Formula; Space group; Functional; Incompressibility [GPa]; observed
Sc5ZrN6; C2/m; r2SCAN meta-GGA; 222; -
platinum chromium telluride PtCrTe4; P2/m; r²SCAN+rVV10; 47; -
UO2; Fm-3m; r²SCAN+rVV10; 204; bulk modulus = 212 GPa (cubic, 293 K, polycrystal average from single-crystal data)
LiAlSe2; Pna21; r2SCAN meta-GGA; 40; -